Sr3In8Al3 (Immm, #71) by r2SCAN => In–Al nearest-neighbor distance 2.88 Å, first-neighbor distance r(In–In) 2.93 Å, Sr–Al nearest-neighbor distance 3.35 Å, Sr–In nearest-neighbor distance 3.47 Å
MgAg2SnTe4 (I-4), +2.4% uniaxial strain along [100], other dimensions held by PBEsol => softest optical mode frequency at q = 0 (negative if unstable) 30.88 cm-1
GaN (000-1)–Y5Sn3 interface by r2SCAN with HSE06 band edges (remark: this method failed its lab check) => Schottky barrier Φn 0.92 eV, Schottky barrier Φp 2.23 eV
A-type Pr2O3 (P-3m1) by PBE0 (remark: 4f levels left out) => calculated min. direct gap 6.29 eV
BaLa2Ag3 (P4/mmm, #123) by HSE06 => C33 61.92 GPa, C44 15.82 GPa, isotropic Poisson ratio (VRH) 0.313, longitudinal sound speed in the polycrystalline material 2.966 km/s, vt (polycrystal) 1.547 km/s, ΘD (elastic) 165.3 K
S in place of Si at the interface of Er3Si5(0001) on Si(111), 1.3×10¹⁴ per cm² by HSE06 (remark: a lone dopant may differ; an idealized interface; the same calculation in r2SCAN failed its lab check) => segregation energy from bulk Si -2.16 eV, interface segregation energy with respect to a bulk-like site in Er3Si5 0.62 eV, impurity energy in bulk Er3Si5 relative to bulk silicon -2.78 eV
HfFeIrGa (F-43m) by PBEsol => D(E) averaged from about 0.2 eV below to about 0.2 eV above EF 0.147 states/eV per atom, modulus of rigidity (Hill average) 101.4 GPa, E_Hill 263.7 GPa, C11 339.1 GPa, C12 161.2 GPa, C44 110.6 GPa
Cu2ZnSiSe2S2 (C2, #5), T = 300 K by r2SCAN => third-order force as a percentage of the second-order force for classical thermal displacements 20, percentage contribution of four-phonon processes to the scattering of heat-carrying phonons 11, off-diagonal contribution to lattice thermal conductivity in percent 2
Cu2TeBr6 (R-3, #148), uniaxial [1-100] strain of +2.4% by r2SCAN+D3(BJ) => softest optical mode frequency at q = 0 (negative if unstable) 44.42 cm-1
Sr2ZnO3 (Pnma, #62) by r2SCAN => phonon free energy at 50 K 48 meV atom⁻¹, phonon free energy at 100 K 46 meV atom⁻¹, phonon free energy at 200 K 33 meV atom⁻¹, phonon free energy at 298 K 12 meV atom⁻¹, phonon free energy at 600 K -94 meV atom⁻¹, phonon free energy at 1000 K -293 meV atom⁻¹
MnFeIn2O6 (R3m, #160) by r2SCAN+U => calculated min. direct gap 0.86 eV
KNaSi2O5 (P21/c, #14) by r2SCAN => static dielectric constant 6
TiN (100)/Bi2Se3O10 (11-1) junction by r2SCAN+rVV10 (remark: this method failed a lab check: work of separation) => interfacial work of separation 1.18 J/m^2
ZrGe (Cmcm) by r2SCAN => D(E) averaged from about 0.2 eV below to about 0.2 eV above EF 0.335 states/eV per atom, ⟨vF⟩ 4.307 10⁵ m/s
CuSeO3 (P21/c, #14) by r2SCAN+rVV10 => electron effective mass mn* (density of states) 25 m0, effective density of states in the conduction band at 300 K 3.1e+21 per cm³, energy offset of the next same-spin conduction band 0.00 eV, hole effective mass mp* 8.5 m0, valence-band density-of-states effective mass 9.1 m0, 300 K effective density of valence-band states NV 6.9e+20 per cm³
AgGaCr4S8 (F-43m, #216) by r2SCAN => mean atomic volume 18 Å³ per atom